Computed values

r²SCAN+rVV10 and r²SCAN run on Ba3InS4Cl (I4/mcm) finished: electron Frohlich coupling = 2.66, electron polaron binding = 67 meV, electron polaron mass = 0.86 m_e, hole Frohlich coupling = 3.29, hole polaron binding = 84 meV, hole polaron mass = 1.8 m_e
r²SCAN run on GdLu(PO4)2 (I-4m2) finished: hole mass (in the ab plane) = 2.7 m_e, hole mass (along c) = 7.7 m_e
r²SCAN run on Nd3Pt7Sb4 (C2/m) finished: states at Fermi level with spin-orbit coupling = 0.44 per eV per atom
r²SCAN and r²SCAN+rVV10 run on BaCuPS4 (I-4) (remark: signs depend on the cell's orientation) finished: Pockels coefficient (r51) = 11.8 pm/V, Pockels coefficient (r41) = 9.09 pm/V, Pockels coefficient (r13) = 5.98 pm/V, Pockels coefficient (r63) = 2.77 pm/V
GGA-PBEsol run on In4GaBAs6 (C222) finished: shear modulus (Hill average) = 31.79 GPa, Young's modulus (Hill average) = 81.94 GPa, Poisson's ratio (Hill average) = 0.289, Vickers hardness (empirical estimate) = 4.800 GPa, longitudinal speed of sound in a polycrystal = 4.363 km/s, transverse speed of sound in a polycrystal = 2.378 km/s
r²SCAN run on YPtB (P2_13) finished: volume = 16.6 Å³/atom
r²SCAN run on Ni5Pt2Ga2 (C2/m) finished: electrons per atom (filled shells, Ga 4p) = 2.5, band centre from the Fermi level (filled shells, Ga 4p) = -4.52 eV
r²SCAN run on SrZn3In (I4mm) finished: nearest neighbours (Zn–Zn) = 2.55 Å, nearest neighbours (Zn–In) = 2.72 Å, nearest neighbours (Sr–Zn) = 3.42 Å
r²SCAN run on Zr2RhGa3 (Cm) finished: permittivity at 633 nm (ε1) = 4.0, permittivity at 633 nm (ε2) = 18
MACE-MPA-0 (machine-learned potential) run on MgCd2HgTe4 (P-42m), at 2 GPa finished: lowest optical phonon at the zone centre (negative if imaginary) = 17.33 cm⁻¹
r²SCAN run on AgGa (Pnma) finished: electrons per atom (filled shells, Ag 4d) = 9.7, band centre from the Fermi level (filled shells, Ag 4d) = -5.40 eV, electrons per atom (filled shells, Ga 4s) = 1.3, band centre from the Fermi level (filled shells, Ga 4s) = -6.19 eV, electrons per atom (filled shells, Ga 4p) = 2.2, band centre from the Fermi level (filled shells, Ga 4p) = -3.72 eV
PET-OMat-S (machine-learned potential) run on PbGe5 (P3m1) finished: elastic constant C44 = 25.75 GPa, Poisson's ratio (Hill average) = 0.255, longitudinal speed of sound in a polycrystal = 3.773 km/s, transverse speed of sound in a polycrystal = 2.164 km/s, elastic Debye temperature = 238.4 K
HSE06 run on RbBa2I5 (P21/c) finished: calculated band gap = 4.73 eV
r²SCAN run on Cs2KAsO4 (P2_1/m) finished: elastic constant (C11) = 40.8 GPa, elastic constant (C12) = 13.3 GPa, elastic constant (C13) = 25.9 GPa, elastic constant (C22) = 54.1 GPa, elastic constant (C23) = 21.7 GPa, elastic constant (C33) = 58.6 GPa
r²SCAN+rVV10 run on SrAgSeBr (R-3m) finished: electrons per atom (filled shells, Ag 4d) = 9.9, band centre from the valence band top (filled shells, Ag 4d) = -3.17 eV, electrons per atom (filled shells, Se 4p) = 5.2, band centre from the valence band top (filled shells, Se 4p) = -2.18 eV, electrons per atom (filled shells, Br 4p) = 5.7, band centre from the valence band top (filled shells, Br 4p) = -2.59 eV
r²SCAN+rVV10 run on Pm-3m ThRh3(100) on a P4_2/mnm IrO2(110) substrate finished: work of separation = 3.75 J/m², shortest distance across = 2.28 Å, contact potential = -2.58 eV
r²SCAN+rVV10 run on Li4Hg3Sb (I4/mmm) (remark: the crystal is unstable) finished: energy given off on taking up solid Mg = 1.63 eV per Mg atom
r²SCAN run on AlV8N9 (R-3m) finished: volume = 8.5 Å³/atom
HSE06 run on wurtz-stannite MgCu2SiSe4, +1% strain along the [010] axis, no transverse cell relaxation finished: mean distance to the nearest neighbour = 2.361 Å, shortest distance from Se to its first shell of neighbours = 2.288 Å, longest distance from Se to its first shell of neighbours = 2.619 Å
PBE0 run on CdHgZn2Se4 (Pm) finished: calculated widest gap near the Fermi level = 1.829 eV, calculated gap between filled and empty levels = 1.829 eV
GGA-PBEsol run on ordered CaSn2Se1.5S1.5 (P2/m), superlattice period 1 + 1 finished: volume = 25.1 Å³/atom
HSE06 with spin–orbit coupling run on chalcopyrite CdSiAs2 (I-42d) finished: undoped Seebeck coefficient with scattering by density of states (900 K) = -789 μV/K
r²SCAN run on Pt4AuIn (P2_1/m) finished: nearest neighbours (Pt–Pt) = 2.80 Å, nearest neighbours (Pt–Au) = 2.81 Å, nearest neighbours (Pt–In) = 2.81 Å
r²SCAN with spin–orbit coupling run on AgBiW2O8 (C2/m), holes (remark: The holes are so heavy that they may hop rather than move in bands, which the calculation assumes) finished: highest power factor over relaxation time (300 K) = 7.6 ×10¹⁰ W/(m K² s), highest power factor over relaxation time (600 K) = 8.5 ×10¹⁰ W/(m K² s), highest power factor over relaxation time (900 K) = 8.8 ×10¹⁰ W/(m K² s)
r²SCAN run on Cu4Au3Zn4 (Immm) finished: colour CIELAB (L*) = 85, colour CIELAB (a*) = 0.00, colour CIELAB (b*) = 8, colour CIELAB (C*) = 8
r²SCAN run on Zr3IrAu2Al3 (P-62m) finished: electrons per atom (filled shells, Zr 4d) = 3.0, band centre from the Fermi level (filled shells, Zr 4d) = -2.20 eV, electrons per atom (filled shells, Ir 5d) = 8.0, band centre from the Fermi level (filled shells, Ir 5d) = -3.30 eV, electrons per atom (filled shells, Au 5d) = 9.4, band centre from the Fermi level (filled shells, Au 5d) = -5.63 eV
PET-OMAD-S (machine-learned potential) run on ordered ScTe0.5Se0.5 (P4/mmm) finished: energy of formation = -1.38 eV/atom
r²SCAN run on tetragonal stannous oxide, Sb_{i} diffusion, 1+ charge state finished: migration barrier (within the (0 0 1) plane) = 0.54 eV, upper bound on the migration barrier (in all three dimensions) = 1.48 eV
r²SCAN run on Cs2TmTe3O12 (R-3m) finished: net spin moment without 4f moments (with spin-orbit coupling) = 1.00 μB per formula unit
r²SCAN run on AgMg2InS4 (Cm) finished: shear modulus = 17.2 GPa, Young's modulus = 46.9 GPa, Poisson ratio = 0.36, density = 3.52 g/cm³, hydrostatic bulk modulus = 55.2 GPa, universal anisotropy index = 0.08
MS-PBEl run on Nb2MoO6 (P-31m) finished: density of states within about 0.2 eV of the Fermi level = 0.702 states/eV per atom
LDA run on Sc2CrAuC (Cmmm), spins 120° spiral (remark: doubtful: it includes the strain energy of another functional's geometry) finished: energy relative to the parallel start = 8.110 meV per Cr atom